{"formula": "I-42d CdSnAs2(110) on P-4m2 CdZnTe2(112) [zincblende (110)], fit 2", "xc": "r²SCAN+rVV10 with HSE06 band edges", "remark": "not checked against measurements", "valence band lineup (CdSnAs2 measured from CdZnTe2) [eV]": 0.16, "conduction band lineup (CdSnAs2 measured from CdZnTe2) [eV]": -1.18}
{"formula": "Co3Zn5", "sg": "Cmmm", "xc": "r2SCAN meta-GGA", "resistivity × MFP, worst axis [×10⁻¹⁶ Ω m²]": 13.0, "spin polarisation of the current [%]": 87}